First-principles data

rigid-ion Morse (force field) gives Ge2O6Ti (P-31m, #162) a unit cell volume (9 atoms) of 88.15 Å³ and a volume per atom of 9.794 Å³.
r2SCAN predicts that AlCu2GaSe4 (I-4, #82) has a volume of the conventional unit cell of 347.5 Å³ and a number of formula units Z of 2.
r²SCAN+rVV10 predicts that ScTi3Sb4 (Fmmm) has a unit cell volume (Z = 8) of 1331 Å³ and a volume per atom of 20.80 Å³.
r2SCAN gives GaInO3 (Ibca, #73) a cell volume of 918.4 Å³ and a number of atoms in the cell of 80.
r²SCAN+rVV10 gives AsBi2Li5Yb2 (I4mm, #107) a unit cell volume (Z = 2) of 417.2 Å³.
SevenNet-0 (machine-learned potential) predicts that AlFe3 (Fm-3m, #225) has a volume of the conventional unit cell of 189.3 Å³ and a number of atoms in the cell of 16.
PET-OMAD-S (machine-learned potential) predicts that AuBa2Si (R3m, #160) has a unit cell volume (hexagonal axes, 12 atoms) of 456.8 Å³.
PET-MAD-S 1.6 (machine-learned potential) gives N5V2W3 (P-6m2, #187) a volume of the conventional unit cell (Z = 1) of 95.40 Å³ and a volume per atom of 9.540 Å³.